formula	space group	method	Eg (r2SCAN, no SOC) [eV]
SnNTe	P21/c	DFT-r2SCAN	0.75